Calculated properties

cubic perovskite strontium lithium hydride was studied in DFT (LDA), where its cell volume V equals 50.57 Å³ and its number of atoms in the cell equals 5. HfSb<sub>2</sub> (hafnium diantimonide) [P4/nmm, no. 129] was studied in hybrid DFT (HSE06), where its unit cell volume equals 143.9 Å³ and its number of formula units Z equals 2. Within DFT (r2SCAN), Y3RuO7 [C2221] is found to have a unit cell volume (Z = 4) of 568.0 Å³. Within DFT (r2SCAN), Hf<sub>3</sub>Cu<sub>4</sub>Si<sub>4</sub> [Immm, no. 71] is found to have a volume of the conventional unit cell of 319.2 Å³ and a number of formula units Z of 2. Within HISS+SOC, HfCu<sub>4</sub>Ga [F-43m, no. 216] is found to have a cell volume V (24 atoms) of 331.4 Å³. Within hybrid DFT (HSE06), LiTl<sub>2</sub>YF<sub>6</sub> [Fm-3m, no. 225] is found to have a volume of the unit cell of 642.0 Å³ and a number of atoms in the cell of 40. ordered AlP<sub>0.4</sub>As<sub>0.6</sub> [R3m, no. 160] was studied in SevenNet-l3i5 (machine-learned potential), where its unit cell volume (hexagonal axes, 30 atoms) equals 668.6 Å³. Within DFT (r2SCAN), Sc4Ge2AsSe [R-3m] is found to have a unit cell volume (hexagonal axes, 24 atoms) of 498.5 Å³. ordered Ge<sub>0.125</sub>Si<sub>0.875</sub> [Pmm2, no. 25] was studied in rSCAN, where its cell volume V (8 atoms) equals 163.1 Å³. Ir<sub>4</sub>Cd [R-3m, no. 166] was studied in vdW-DF, where its volume of the conventional unit cell (hexagonal axes, 15 atoms) equals 239.0 Å³. Within DFT (PBE), IrCu<sub>2</sub> [P-3m1, no. 164] is found to have a unit cell volume (3 atoms) of 39.24 Å³. ordered K<sub>0.5</sub>Na<sub>0.5</sub>Cu<sub>3</sub>S<sub>2</sub> [R-3m, no. 166] was studied in DFT (r2SCAN), where its unit cell volume (hexagonal axes) equals 806.4 Å³ and its number of atoms in the cell equals 36. Within PBE+D3(BJ), GaVTe<sub>4</sub> [P-6m2, no. 187] is found to have a unit cell volume of 149.6 Å³ and a number of atoms in the cell of 6. SiSn [Pmm2, no. 25] was studied in DFT (PBE), where its unit-cell volume equals 220.6 Å³, its number of formula units Z equals 4 and its volume per atom equals 27.58 Å³. Within DFT (PBEsol), Ti2Pt [I4/mmm] is found to have a unit cell volume of 93.07 Å³ and a number of atoms in the cell of 6. Within r²SCAN+rVV10, Mg<sub>4</sub>TeSe<sub>3</sub> [Pm-3m, no. 221] is found to have a unit cell volume of 174.6 Å³ and a number of formula units Z of 1. YPtGa [P-62m, no. 189] was studied in DFT (PBEsol), where its unit cell volume (9 atoms) equals 171.7 Å³. Sr2PtAgN [P4/mmm] was studied in DFT (PBEsol), where its unit cell volume equals 109.4 Å³ and its number of atoms in the cell equals 5. Within DFT (PBEsol), ordered GaAs<sub>0.75</sub>Sb<sub>0.25</sub> [P3m1, no. 156] is found to have a unit cell volume (8 atoms) of 192.9 Å³. Within r²SCAN+U, CsCu3Zn2V2O10Cl [C2] is found to have a conventional cell volume (Z = 2) of 593.9 Å³ and a volume per atom of 15.63 Å³. Within r²SCAN+U+rVV10, NiCoSnO<sub>5</sub> [Cc, no. 9] is found to have a volume of the unit cell (32 atoms) of 340.2 Å³. InGaAsBi [R3m, no. 160] was studied in DFT (PBEsol), where its cell volume V (hexagonal axes) equals 358.1 Å³ and its number of atoms in the cell equals 12. Within DFT (LDA), MnCo<sub>2</sub>Al<sub>3</sub> [I4/mmm, no. 139] is found to have a conventional cell volume of 270.7 Å³ and a number of formula units Z of 4. AgIn<sub>3</sub> [P-6m2, no. 187] was studied in PET-OMat-S (machine-learned potential), where its unit cell volume equals 99.06 Å³, its number of atoms in the cell equals 4 and its volume per atom equals 24.76 Å³.